niobium(IV) oxide (0 1 0) surface (P-1, no. 2), thickness t = 8.6 Å | vdW-DF2 | electronic DOS in a window of about ±0.2 eV centered on the Fermi energy 0.197 states/eV per atom
ScRu2Si (P4/mmm) | DFT-r2SCAN | orbital-resolved DOS at E_F for Sc 3d (eV⁻¹ per Sc atom) 0.22 | orbital-resolved DOS at E_F for Ru 4d (eV⁻¹ per Ru atom) 0.57 | orbital-resolved DOS at E_F for Si 3p (eV⁻¹ per Si atom) 0.16
VWMo2 (Fm-3m) | DFT-r2SCAN | interband part of Im ε(ω) at a photon energy of 3 eV 21 | interband part of Im ε(ω) at a photon energy of 5 eV 20
Ba3Hf2O7 (I4/mmm) | r²SCAN+SOC | valence-band spin splitting Δ_v 0.00 meV | valence-band spin-splitting strength α_v 0.00 eV Å | spin-splitting energy ΔE (CB) 0.00 meV | spin-splitting strength α in the conduction band 0.00 eV Å
Y4SbTe3 (Pm-3m, no. 221) | r²SCAN+rVV10 | net magnetic moment μ 0.00 μB/atom
Li5TaO5 (C2/m, no. 12), titanium substituting for tantalum (Ti_Ta), growth conditions most conducive to defect formation | r²SCAN with HSE06 band edges | charge-state 0 formation energy (E_F at the VB maximum) 1.36 eV | charge-state -1 formation energy (E_F at the VB maximum) 2.45 eV | charge-state -2 formation energy (E_F at the VB maximum) 7.77 eV
LiB6C (Amm2, no. 38) | r²SCAN+rVV10 | D_calc 2.35 g/cc | E_compound − E_competing phases -37 meV per atom | atomisation energy per atom 6.15 eV/atom
La2Ir2Al (Immm, no. 71) | DFT-r2SCAN | N(E_F) including spin-orbit coupling 0.64 per eV per atom | E_coh (SOC) 5.65 eV/atom
Ca3Mn2O6 (0 0 1) surface (I4/mmm, no. 139), Ca-terminated, with O beneath, from the bulk band edges | DFT-HSE06 | CBM depth below vacuum 1.23 eV
BaAu2P4 (Fddd, no. 70), oxygen substituting for phosphorus (O_P) | r²SCAN with HSE06 band edges | zero-phonon line for electron capture in charge state 0 0.38 eV | relaxation energy for electron capture in charge state 0 0.58 eV | average phonon energy for electron capture in charge state 0 7 meV | lower bound on the Huang–Rhys factor S for electron capture in charge state 0 88.2 | classical electron capture barrier ΔE_b (initial charge 0) 0.02 eV
Sc5MnCo6 (Immm) | DFT-r2SCAN | formation energy per atom -0.24 eV/atom
MnZr6Cl15 (Im-3m, no. 229) | DFT-r2SCAN | average spin moment per Mn atom including induced moments 0.25 μB | average spin moment per Zr atom including induced moments 0.37 μB